DFT results

## Ca2CuPBr2 (No. 194)
DFT-HSE06 results
theoretical direct gap Eg^dir: 2.53 eV

## ScAu8 (No. 139)
DFT-r2SCAN results
bulk modulus B: 142 GPa

## Th2O2NF (Pmmn)
DFT-r2SCAN results
magnetization M: 0.0 μB per atom

## 10^20.7 cm⁻³ Mg-doped CuGaO2 from growth at 630 °C, Cu share 1 and anion share 0.6
VASP (PBEsol) results
log10 hole carrier concentration (cm-3): 19.57
thermal ionisation energy of the acceptor: 0.452 eV
log10 of the number of compensating elementary charges per cm³: 14.56

## Li2TiS3 (No. 15)
DFT-r2SCAN results
ΔEf: -1.5 eV per atom

## WSi2P4 (No. 160)
r2SCAN+rVV10 results
mean atomic volume: 19 Å³ per atom

## ordered PbHf0.5Ti0.5S3 (No. 38)
optB88-vdW results
theoretical bandgap: 0.7 eV

## Mg3As2Cl12 (P3)
DFT-HSE06 results
theoretical bandgap: 5.0 eV

## Li7BaPd (No. 174)
the learned potential PET-MAD, at its own relaxed structure and not DFT's results
MLIP-relaxed volume: 23.92 Å³ per atom
MLIP formation energy (MLIP-relaxed structures): -0.071 eV per atom
machine-learned force field energy above the hull of competing phases at MLFF-optimised geometries: 72 meV atom⁻¹

## Zn2InGe2As5 (No. 20)
DFT-HSE06 results
theoretical direct gap Eg^dir: 0.92 eV

## KAg2NbS4 (No. 121), gap: own, wavelength: 589, thickness: 500
PBE with independent particles and PBE's gap results
ion-clamped dielectric constant within the independent-particle approximation (IPA): 8.63

## PbGa2S4 (No. 79)
r2SCAN, of the electrons alone, at long wavelengths results
refraction index: 2.630
birefringence magnitude: 0.006

## Bi2O2Se (Pnma)
DFT-HSE06 results
theoretical direct gap Eg^dir: 2.23 eV

## NaH6TeO6F (No. 146)
r2SCAN+rVV10 results
ΔEf: -1.3 eV per atom

## GdCuSb2 (No. 129)
DFT-r2SCAN results
site magnetic moment (max.): 7.08 μ_B
saturation magnetization: 0.00 T
magnitude of the spin polarisation P at the Fermi energy: 0.0 %
FM stabilisation energy against the most favourable competing order: -4 meV per magnetic atom

## LiSmSe2 (No. 166), carriers: both
a model fitted to full electron-phonon transport (PBEsol, on bands fitted to HSE06's) results
n-type PF_max (averaged over directions, model fitted to full electron-phonon matrix elements): 11 μW/(cm K²)
maximum p-type power factor (direction-averaged, from a model fitted to full matrix elements): 3.8 μW/(cm K²)